Computed values

[r2SCAN+D3(BJ)-ATM] ZnBiI in Cmcm, +0.8% uniaxial strain along [001]: E_strain = 0.283 meV atom⁻¹, uniaxial tensile stress (negative in compression) = 0.308 GPa
[DFT-PBEsol] CuBS2 in I-42d, +2% biaxial strain in the (110) plane: E_strain = 8.937 meV atom⁻¹, half-trace of the in-plane stress tensor (compression negative) = 5.070 GPa